r2SCAN+rVV10 predicts that TaTc (space group Pm-3m) has a D_calc of 14.64 g/cm^3, a formation energy ΔEcp relative to the most competing phases of -182 meV atom⁻¹, a cohesive energy of the solid of 8.08 eV atom⁻¹ and an electronic density of states at the Fermi level N(EF) of 0.21 per eV per atom.
vdW-DF3-opt2 predicts that TlBiCl6 (space group R-3) has a D_calc of 4.77 g/cm^3.